Simulation summary

According to r2SCAN shifted to the HSE06 gap+SOC, Bi2O2ICl (P4mm) has a refractive index at long wavelengths of 2.60, an electronic permittivity of 6.78, a refractive index at 589 nm of 2.84, a birefringence at long wavelengths of 0.222, a birefringence at 589 nm of 0.289 and an onset of direct absorption at 1 per μm of 2.53 eV. According to r2SCAN meta-GGA, a dilute solid solution of chromium in Mo15S19 (P6_3/m) (remark: it replaces Mo) has a heat of solution at saturation of 0.32 eV, a change of volume of 0.1 Å³ per solute atom and a solute moment of 2.2 μB. At the r2SCAN+U level, NiMg2O3 (P-3m1) shows a rms displacement at 298 K (Mg, c) of 0.064 Å, a rms displacement at 298 K (Mg, perpendicular to c) of 0.063 Å, a rms displacement at 298 K (Ni, c) of 0.058 Å, a rms displacement at 298 K (Ni, perpendicular to c) of 0.059 Å, a rms displacement at 298 K (O, c) of 0.064 Å and a rms displacement at 298 K (O, perpendicular to c) of 0.064 Å. At the MGGAC level, In7As3Sb4 (R3m) (remark: doubtful: the gap is so narrow that the bands may be inverted) shows a mean electron mass of 0.05 m_e. At the r2SCAN meta-GGA level, MoZrP (P4/nmm) shows a shear modulus of 70 GPa and a Young's modulus of 184 GPa. At the r2SCAN meta-GGA level, Zr2VNi (P4/mmm) shows a permittivity at 633 nm (ε1) of -1.9 and a permittivity at 633 nm (ε2) of 23. According to r2SCAN meta-GGA, a neutral missing Cu atom (V_Cu) in Cu16Mg6Si7 (Fm-3m) (32f site at (0.33, 0.33, 0.33), Cu-rich conditions) has a unrelaxed formation energy of 0.72 eV and a change of net moment of 0.0 μB. At the r2SCAN+rVV10 level, ZrLa3K3Se8 (R-3m) shows an electron mass (in the ab plane) of 0.62 m_e and an electron mass (along c) of 2.4 m_e. At the r2SCAN+rVV10 level, Cr2N9H24I3 (P6_3/mmc) shows a field gradient Vzz (Cr) of -1.41 ×10²¹ V/m², a field gradient's asymmetry (Cr) of 0.00, a quadrupole coupling size (Cr) of 5.12 MHz and a highest NQR line (Cr) of 2.56 MHz. According to DFT (PBEsol), OsCoSr2O6 (I4/m) has a phonon-limited resistivity at 300 K of 80.0 μΩ cm. According to r2SCAN meta-GGA, VPd9Bi2 (P4/mmm) has a mean Bader charge (V) of 1.26 e, a mean Bader charge (Pd) of -0.29 e and a mean Bader charge (Bi) of 0.66 e. At the PET-MAD-S 1.6 (machine-learned potential) level, Zn6ZrY5 (Immm) shows a lowest optical phonon at the zone centre (negative if imaginary) of 51.25 cm⁻¹. According to r2SCAN meta-GGA, NiAs-type IrSn (P63/mmc) has a states at the Fermi level per eV per atom of its element (Ir 5d) of 0.40, a states at the Fermi level per eV per atom of its element (Sn 5s) of 0.052 and a states at the Fermi level per eV per atom of its element (Sn 5p) of 0.23. At the r2SCAN+U level, Mn3NiLa4O12 (R-3) shows a density of 6.80 g/cm³ and an energy above competing phases of 2 meV/atom. At the r2SCAN meta-GGA level, Al4Ga2NiY (P4/mmm) shows a unscreened plasma energy of free electrons of 4.55 eV, a least unscreened plasma energy over polarisations of 4.42 eV, a lowest plasmon of 15.17 eV, a sunlight absorbed by an opaque piece of 42 %, a daylight through a 10 nm film of 20 % and a width of hyperbolic range of 0.00 eV. According to r2SCAN meta-GGA, Cd[B(OH)4]2·2H2O (P2/c) has a r2SCAN gap without the coupling of 5.23 eV.